DFT results

Compound & Space group & System & Functional & Result \\
\hline
NaF(100)/HgI$_{2}$(001) stack, coincidence cell 2 & - & - & r2SCAN+rVV10 & work of separation 0.158 J/m^2; minimum atom–atom distance between film and substrate 3.30 Å; interfacial dipole -0.190 eV \\
Pd$_{2}$Pt$_{2}$Zn & No. 71 & - & r²SCAN & average atomic basin volume of palladium from Bader analysis 14.5 Å^3; average atomic basin volume of platinum from Bader analysis 17.3 Å^3; average atomic basin volume of zinc from Bader analysis 10.3 Å^3 \\
LiLa$_{2}$SbO$_{6}$ & No. 14 & at 300 kelvin & r²SCAN & cubic force at classical thermal amplitudes (% of harmonic) 15; percentage of the inverse lifetime of heat-carrying phonons due to four-phonon collisions 7; coherence contribution to lattice thermal conductivity in percent 14 \\
tetragonal Cu4PtRuMg2 & I4/mmm & - & r²SCAN & volume per atom 14 Å³ per atom \\
Fr2RbGdCl6 & Fm-3m & - & r2SCAN+rVV10 & distance to the convex hull 25 meV/atom; ρ$_{calc}$ 4.05 g/cm^3; energy of formation including the spin-orbit interaction -2.477 eV per atom \\
La4N2S3 & C2/c & +1.5% uniaxial strain along [010] & r²SCAN & lowest Γ-point phonon frequency excluding acoustic modes (imaginary reported as negative) 71.26 1/cm; mean clamped-ion dielectric constant 6.312; zero-frequency electronic refractive index (directional average) 2.512 \\
Au alloyed with Zr (T = 450 K) & - & - & r²SCAN & grain-boundary segregation free energy ΔG$_{seg}$ -0.212 eV; most negative segregation energy -0.258 eV; volume change per dissolved impurity atom 3.695 Å^3 \\
Ba$_{12}$Au$_{6}$Sb & No. 204 & - & r²SCAN & distance to the convex hull 49 meV/atom; cohesive energy 3.15 eV per atom; ρ$_{calc}$ 6.32 g/cm^3; energy of formation including the spin-orbit interaction -0.653 eV per atom \\
CaIn$_{2}$SnCl$_{6}$ & No. 146 & - & r2SCAN+rVV10 & effective mass of electrons in the (001) plane 4.5 m_e; c-axis electron effective mass 0.70 m_e \\
In$_{2}$TeS$_{2}$ & No. 109 & holes & HSE06 with spin–orbit coupling & (S²σ/τ)_max at T = 300 K 7.6 ×10¹⁰ W/(m K² s); (S²σ/τ)_max at T = 600 K 10 ×10¹⁰ W/(m K² s); (S²σ/τ)_max at T = 900 K 12 ×10¹⁰ W/(m K² s) \\
ZrCoP & No. 11 & - & r²SCAN & density of electronic states at ε$_{F}$ 0.35 per eV per atom \\
LiAgGa2Se4 & I-4 & - & r²SCAN & distance to the convex hull 0.0 meV/atom; cohesive energy 3.33 eV per atom; ρ$_{calc}$ 4.91 g/cm^3 \\